rVV10 gives AlBO4Pb [Pnma, No. 62] a unit cell volume (Z = 4) of 330.1 Å³.
r2SCAN+rVV10 predicts that Ba3SrAs3 [P213] has a unit cell volume of 940.2 Å³ and a number of formula units Z of 4.